Crystal, Space group, Case, experimental value, Functional, Result
rhombohedral Nb2W5, #166, "+1% biaxial strain in the (0001) plane, other dimensions held", -, PET-MAD-S 1.6 (machine-learned potential), softest optical mode frequency at q = 0 (negative if unstable) 115.3 cm-1
YAgSi, Pnma, -, -, PET-MAD-S 1.6 (machine-learned potential), softest optical mode frequency at q = 0 (negative if unstable) 74.12 cm-1
trigonal SrPbSeO6, #149, on the lattice of SrPbTeO6, -, DFT-PBEsol, softest optical mode frequency at q = 0 (negative if unstable) 93.12 cm-1
tetragonal Na2BaSiSe4, #121, -, -, DFT-r2SCAN, softest optical mode frequency at q = 0 (negative if unstable) 62.61 cm-1; mean high-frequency relative permittivity 4.491; directionally averaged long-wavelength refractive index 2.119; birefringence Δn (n_e − n_o) 0.053
Mg2CdHgTe4, P3m1, +2% biaxial strain in the (0001) plane, -, SevenNet-l3i5+D3(BJ) (machine-learned potential), softest optical mode frequency at q = 0 (negative if unstable) 19.04 cm-1
scheelite-type YVO4, I41/a, -2% uniaxial strain along [001], "unstrained YVO4 (I41/amd): size of the birefringence = 0.2225 (single crystal, at 633 nm, 298 K); unstrained YVO4 (tetragonal, I41/amd): refractive index = 2.1 (single crystal, average index)", DFT-PBEsol, softest optical mode frequency at q = 0 (negative if unstable) 151.9 cm-1; mean high-frequency relative permittivity 5.119; directionally averaged long-wavelength refractive index 2.263; birefringence Δn (n_e − n_o) -0.102
SrLaPd2, P4/mmm, -, -, WC, softest optical mode frequency at q = 0 (negative if unstable) 59.27 cm-1
orthorhombic In3Al2P3As2, #44, -, -, DFT-PBEsol, softest optical mode frequency at q = 0 (negative if unstable) 45.21 cm-1
orthorhombic ZrCu2In, #47, -, -, DFT-PBEsol, softest optical mode frequency at q = 0 (negative if unstable) 103.7 cm-1
NiPtAl2, P4/mmm, -1.6% uniaxial strain along [001], -, DFT-HSE06, softest optical mode frequency at q = 0 (negative if unstable) 101.7 cm-1
orthorhombic germanium(IV) sulfide, #43, "+1.6% uniaxial strain along [010], other dimensions held", -, DFT-PBEsol, softest optical mode frequency at q = 0 (negative if unstable) 30.12 cm-1
tetragonal BaPtAl3, #107, on the lattice of BaPtSi3, -, MACE-MPA-0 (machine-learned potential), softest optical mode frequency at q = 0 (negative if unstable) 78.45 cm-1
tetragonal NbSi4C5, #82, -, -, PET-OMAD-S (machine-learned potential), softest optical mode frequency at q = 0 (negative if unstable) 213.3 cm-1
trigonal ordered In0.25Ga0.75P, #156, -, -, DFT-PBEsol, "softest optical mode frequency at q = 0 (negative if unstable) 50.47 cm-1; κ_l,avg (300 K) 40.70 W m⁻¹ K⁻¹; in-plane (⊥ c) lattice thermal conductivity at room temperature 46.18 W m⁻¹ K⁻¹; isotopically pure lattice thermal conductivity κ_pure at room temperature, averaged over x, y and z 42.65 W m⁻¹ K⁻¹"
cubic dimagnesium silicide, -, -2% biaxial strain in the (111) plane, -, DFT-PBEsol, softest optical mode frequency at q = 0 (negative if unstable) 268.0 cm-1
double perovskite barium indium tantalate, -, -, -, DFT-r2SCAN, softest optical mode frequency at q = 0 (negative if unstable) 68.85 cm-1